Calculated properties

BiYSr$_2$O$_6$ (#12) by r2SCAN -> CBM effective mass 0.55 m_e
Ag6AsPS6 (R3), at 0.5 GPa by PBEsol -> CBM effective mass 0.45 m_e
Al2Sn4O11 (P-1) by HSE06+D3(BJ) -> CBM effective mass 0.32 m_e
Sc$_2$SrTe$_4$ (#63) by r²SCAN+rVV10 -> CBM effective mass 0.54 m_e
SnCr$_2$TeO$_8$ (#65) by r²SCAN+U -> CBM effective mass 0.65 m_e
ZnPtF6 (P-31c) by r2SCAN -> CBM effective mass 1.90 m_e
Pa$_2$CsBr$_8$ (#2) by r²SCAN+rVV10 -> CBM effective mass 8.40 m_e
Cs$_2$SeBr$_2$Cl$_4$ (#139) by r²SCAN+rVV10 -> CBM effective mass 0.54 m_e
InAl$_3$Zn$_4$N$_4$O$_4$ (#1) by PBEsol -> CBM effective mass 0.23 m_e
LaTiF7 (P21/c) by r2SCAN -> CBM effective mass 29.00 m_e
K2BiSbS4 (P2/m) by r²SCAN+rVV10 -> CBM effective mass 0.29 m_e
MgCd4Zn3S8 (P3m1), +1.6% uniaxial strain along [0001] by GAM -> CBM effective mass 0.21 m_e
PdH$_2$Br$_6$ (#15) by r²SCAN+rVV10 -> CBM effective mass 1.20 m_e
MgMn$_2$P$_2$O$_8$F$_2$ (#1) by r²SCAN+U -> CBM effective mass 4.80 m_e
BaSi$_7$P$_{10}$ (#1), -1.6% biaxial strain in the (001) plane by PBEsol (remark: doubtful) -> CBM effective mass 0.31 m_e
Pa$_2$TlK$_3$Se$_6$ (#12) by r²SCAN+rVV10 -> CBM effective mass 13.00 m_e
Cu$_4$CaSrO$_4$ (#119) by LDA -> CBM effective mass 0.45 m_e
AuCdAlTe3 (Cm) by HSE06 -> CBM effective mass 0.09 m_e
GaAl$_3$TeSe$_3$ (#8) by rev-vdW-DF2 (remark: doubtful) -> CBM effective mass 0.39 m_e
K3Dy2TmSe6 (C2/m) by r²SCAN+rVV10 -> CBM effective mass 0.51 m_e
Mg$_5$I$_2$O$_{12}$ (#1) by r2SCAN -> CBM effective mass 0.59 m_e
NpAuKS$_3$ (#63) by r²SCAN+rVV10 -> CBM effective mass 4.60 m_e
C$_{12}$H$_{18}$N$_2$O$_2$ (#14) by r²SCAN+rVV10 -> CBM effective mass 13.00 m_e
FeLi$_7$O$_5$F (#1) by r²SCAN+U -> CBM effective mass 14.00 m_e
brookite TiO$_2$, +5.4% shear strain between [001] and [100] by GFN1-xTB (tight binding) (remark: doubtful) -> CBM effective mass 2.93 m_e [experiment: unstrained TiO2 (anatase, I41/amd): electron mass = 1 m_e (smallest effective mass, slightly oxygen-deficient)]
Sr2AgAuAsPO8 (Amm2) by WC -> CBM effective mass 0.39 m_e
IrRuLaBa$_3$O$_9$ (#186) by r2SCAN -> CBM effective mass 4.90 m_e
Cd2ZnHgTe4 (Pmm2) by N12 (remark: doubtful: the gap is so narrow that the bands may be inverted) -> CBM effective mass 0.03 m_e
Pb$_2$Te$_2$O$_7$ (#8) by r2SCAN -> CBM effective mass 0.86 m_e
Sr$_4$CaSe$_3$S$_2$ (#8) by r2SCAN (remark: doubtful) -> CBM effective mass 0.41 m_e
SnMn$_3$O$_6$ (#7) by r²SCAN+U -> CBM effective mass 1.60 m_e
WCaN$_3$ (#12) by r²SCAN, without spin-orbit coupling, over all directions -> CBM effective mass 1.17 m_e